Sr2RhRuO6 (R-3); r²SCAN (remark: may be too low, without LO-TO splitting); high-frequency edge of the phonon DOS: 709 cm^-1